First-principles data

ordered Hg0.875Cd0.125Ga2O4 in P-43m, no. 215, carriers: electrons by DFT-HSE06 -> electron mass in HSE06, in the lightest direction 0.22 mₑ, electron mass in HSE06, in the heaviest direction 0.22 mₑ, assured density-of-states mass of the electrons in HSE06 0.22 mₑ, complexity factor of the electrons in HSE06 1, assured complexity factor of the electrons in HSE06 1, least vertical distance from the electrons' band to the next, near its edge, in HSE06, up to 5 eV 3.05 eV